Within r²SCAN, Sr2CuF6 (No. 64) is found to have a S_vib(50 K) of 21.6 J/(mol K), a S_vib(100 K) of 72.0 J/(mol K), a S_vib(200 K) of 171.0 J/(mol K), a S_vib(298 K) of 245.7 J/(mol K), a S_vib(600 K) of 392.4 J/(mol K) and a S_vib(1000 K) of 504.0 J/(mol K).
amorphous Co49Fe33Nb18 was studied in r²SCAN (remark: a learned potential made the glass), where its vibrational entropy at 300 K equals 3.69 k_B per atom and its zero-point energy equals 35.0 meV per atom.